When Se_Ge at the NiGe(101)/Ge(111) interface (areal density 1.79 × 10¹⁴ cm⁻²) is calculated with r2SCAN meta-GGA (remark: an idealized interface; this method failed its lab check), the Δφ_Bn, doped minus clean interface is -0.09 eV.